Calculated properties

Calculations on As1 Pt1 Sb1 (space group P2$_1$3) with r²SCAN yield a formation energy of -0.54 eV per atom.
Calculations on Bi2 Fe1 O6 Tl1 (space group P2$_1$/c) with r²SCAN yield a Curie Weiss temperature of -211 K.
Calculations on Ca1 F6 Hg1 (space group R$\bar{3}$) with r²SCAN yield a magnetic moment of 0.25 μB per atom.
Calculations on Ir2 Sb2 Sc1 Ta1 (space group Pmn2$_1$) with r²SCAN yield an energy above hull of 0.0 meV/atom, a cohesive energy of 6.12 eV/atom, a density of 11.62 g/cm³ and a formation energy with spin-orbit coupling of -0.887 eV/atom.
With revPBE+D3, we obtain for LiSrAlF$_6$ (LiSAF) (space group P$\bar{3}$1c) a formation energy of -3.53 eV per atom.
Calculations on Cs2BaCd2Se4 (space group C2/m) with r²SCAN yield a lowest optical phonon at the zone centre (negative if imaginary) of 35.63 cm⁻¹, a mean electronic relative permittivity of 4.530 and a long-wavelength refractive index (mean over directions) of 2.128.
Calculations on Cl2 O8 Pr2 Ti3 (space group Pbcn) with r²SCAN yield a distance to the next valence band of 0.00 eV.
Calculations on Tl4SrMn3F12 (space group Im-3m) with r2SCAN+U yield an electron effective mass of 0.57 electron masses.
Calculations on Al1 Bi2 Fr2 Li1 (space group Ibam) with r2SCAN+rVV10 yield an energy above hull of 0.0 meV/atom, a density of 6.68 g/cm³ and a formation energy with spin-orbit coupling of -0.498 eV/atom.
With r²SCAN, we obtain for Ga3 Ge1 Rh1 Y1 (space group I4mm) a colour CIELAB (L*) of 79, a colour CIELAB (a*) of -3, a colour CIELAB (b*) of 1 and a colour CIELAB (C*) of 3.
With r²SCAN, we obtain for Ba3 Bi2 In1 O9 (space group P$\bar{3}$m1) a volume of 15.7 Å³ per atom.
With r2SCAN+rVV10, we obtain for Ga1 Ni1 Sr2 (space group R3m) a reflectance (450 nm) of 52 %, a reflectance (550 nm) of 60 %, a reflectance (633 nm) of 60 % and a reflectance (650 nm) of 61 %.
With rev-vdW-DF2, we obtain for Al(NH3)Br3 (space group R3m) a density of 2.88 g/cm³ and an energy above competing phases of 8 meV/atom.
With r2SCAN+rVV10, we obtain for Ba8RhAu2 (space group C2/m) a states at the Fermi level of 0.86 per eV per atom.
With r2SCAN+rVV10, we obtain for As$_4$S$_3$ (tetraarsenic trisulfide) (space group P2$_1$/m) an energy above competing phases of 22 meV/atom.
Calculations on Be2 Te3 Zn1 (space group Imm2) with r2SCAN+rVV10 yield a bulk modulus of 58 GPa.